r2SCAN gives Cu3ZnTe4 (copper zinc telluride) (P-43m) an imaginary part of the dielectric constant due to interband transitions at 3 eV of 2.3 and an imaginary part of the dielectric constant due to interband transitions at 5 eV of 13. r2SCAN predicts that Pd3CuSb (palladium copper antimonide) (P21/m) has an imaginary part of the dielectric constant due to interband transitions at 0.5 eV of 89, an imaginary part of the dielectric constant due to interband transitions at 0.75 eV of 56, an imaginary part of the dielectric constant due to interband transitions at 1 eV of 34, an imaginary part of the dielectric constant due to interband transitions at 1.25 eV of 28, an imaginary part of the dielectric constant due to interband transitions at 1.5 eV of 24 and an imaginary part of the dielectric constant due to interband transitions at 2 eV of 17. r2SCAN gives SrNi5Zn7 (Imm2) an imaginary part of the dielectric constant due to interband transitions at 0.5 eV of 105, an imaginary part of the dielectric constant due to interband transitions at 0.75 eV of 56, an imaginary part of the dielectric constant due to interband transitions at 1 eV of 39, an imaginary part of the dielectric constant due to interband transitions at 1.25 eV of 28, an imaginary part of the dielectric constant due to interband transitions at 1.5 eV of 22 and an imaginary part of the dielectric constant due to interband transitions at 2 eV of 17. r2SCAN gives Y2MgIr (P4/mmm) an imaginary part of the dielectric constant due to interband transitions at 0.5 eV of 89, an imaginary part of the dielectric constant due to interband transitions at 0.75 eV of 38, an imaginary part of the dielectric constant due to interband transitions at 1 eV of 22, an imaginary part of the dielectric constant due to interband transitions at 1.25 eV of 14, an imaginary part of the dielectric constant due to interband transitions at 1.5 eV of 11 and an imaginary part of the dielectric constant due to interband transitions at 2 eV of 14. r2SCAN predicts that intermetallic La3InAl2 (P-3m1) has an imaginary part of the dielectric constant due to interband transitions at 0.5 eV of 7.3, an imaginary part of the dielectric constant due to interband transitions at 0.75 eV of 25, an imaginary part of the dielectric constant due to interband transitions at 1 eV of 46, an imaginary part of the dielectric constant due to interband transitions at 1.25 eV of 52, an imaginary part of the dielectric constant due to interband transitions at 1.5 eV of 42 and an imaginary part of the dielectric constant due to interband transitions at 2 eV of 20. r2SCAN predicts that intermetallic EuHgSn (P63mc) has an imaginary part of the dielectric constant due to interband transitions at 3 eV of 12 and an imaginary part of the dielectric constant due to interband transitions at 5 eV of 5.5. r2SCAN predicts that Ti4ZnC3 (titanium zinc carbide) (P63/mmc) has an imaginary part of the dielectric constant due to interband transitions at 3 eV of 16 and an imaginary part of the dielectric constant due to interband transitions at 5 eV of 11. r2SCAN+rVV10 predicts that AuRhTe2 (gold rhodium telluride) (R-3m) has an imaginary part of the dielectric constant due to interband transitions at 3 eV of 11 and an imaginary part of the dielectric constant due to interband transitions at 5 eV of 9.1. r2SCAN predicts that intermetallic MgPtAu4 (C2/c) has an imaginary part of the dielectric constant due to interband transitions at 3 eV of 9.7 and an imaginary part of the dielectric constant due to interband transitions at 5 eV of 5.6. r2SCAN predicts that intermetallic ScZrCu (I4mm) has an imaginary part of the dielectric constant due to interband transitions at 0.5 eV of 53, an imaginary part of the dielectric constant due to interband transitions at 0.75 eV of 50, an imaginary part of the dielectric constant due to interband transitions at 1 eV of 42, an imaginary part of the dielectric constant due to interband transitions at 1.25 eV of 36, an imaginary part of the dielectric constant due to interband transitions at 1.5 eV of 22 and an imaginary part of the dielectric constant due to interband transitions at 2 eV of 23. r2SCAN gives intermetallic V3CrFe2 (P4/mmm) an imaginary part of the dielectric constant due to interband transitions at 3 eV of 27 and an imaginary part of the dielectric constant due to interband transitions at 5 eV of 9.7. r2SCAN predicts that MgRhZn2 (I4/mmm) has an imaginary part of the dielectric constant due to interband transitions at 3 eV of 13 and an imaginary part of the dielectric constant due to interband transitions at 5 eV of 8.2.